r²SCAN gives TaPd12Zn3 (space group P4/mmm) a reflectance (450 nm) of 55 %, a reflectance (550 nm) of 66 %, a reflectance (633 nm) of 66 % and a reflectance (650 nm) of 65 %.
r²SCAN predicts that CrNiPt2 (space group P4/mmm, tetragonal) has a reflectance (450 nm) of 64 %, a reflectance (550 nm) of 60 %, a reflectance (633 nm) of 54 % and a reflectance (650 nm) of 54 %.
r²SCAN predicts that Zr2Pd9Au (space group P4/mmm, tetragonal) has a reflectance (450 nm) of 60 %, a reflectance (550 nm) of 64 %, a reflectance (633 nm) of 60 % and a reflectance (650 nm) of 59 %.
r²SCAN predicts that CaYSc2Se4 (space group P2/m, monoclinic) has a reflectance (450 nm) of 7 %, a reflectance (550 nm) of 20 %, a reflectance (633 nm) of 45 % and a reflectance (650 nm) of 49 %.
r²SCAN predicts that SrMg6Ag4 (space group P-6m2, hexagonal) has a reflectance (450 nm) of 70 %, a reflectance (550 nm) of 80 %, a reflectance (633 nm) of 84 % and a reflectance (650 nm) of 85 %.
r²SCAN predicts that Zn2Ga5Al5 (space group C2/m) has a reflectance (450 nm) of 88 %, a reflectance (550 nm) of 86 %, a reflectance (633 nm) of 85 % and a reflectance (650 nm) of 85 %.
r²SCAN gives BiCuS (space group Pnma) a reflectance (450 nm) of 45 %, a reflectance (550 nm) of 44 %, a reflectance (633 nm) of 43 % and a reflectance (650 nm) of 43 %.
r²SCAN gives CaAu2In4 (space group Cmmm, orthorhombic) a reflectance (450 nm) of 79 %, a reflectance (550 nm) of 77 %, a reflectance (633 nm) of 78 % and a reflectance (650 nm) of 78 %.